monoclinic NiCoW (C2)
functional: SevenNet-l3i5 (machine-learned potential)
unit cell volume (6 atoms): 73.95 Å³

trigonal Ga₂NbZr₃N₂ (P3m1)
functional: HISS
unit cell volume: 122.6 Å³
number of atoms in the cell: 8
volume per atom: 15.32 Å³

cubic FeMg₁₂Li₃O₁₆ (Im3̄m)
functional: r²SCAN+U
unit cell volume (64 atoms): 583.7 Å³

KLiNb2O6 (R3)
functional: SevenNet-0 (machine-learned potential)
unit cell volume (hexagonal axes): 472.1 Å³
number of formula units Z: 3
volume per atom: 15.74 Å³